PBEsol with the coupling to phonons predicts that tetragonal CaPd4P2 (P42/mnm, tetragonal) has a Sommerfeld constant γ of 12.18 mJ/(mol K²).
PBEsol with the coupling to phonons predicts that orthorhombic ScTi3N4 (Cmmm, orthorhombic) has a Sommerfeld constant γ of 11.04 mJ/(mol K²).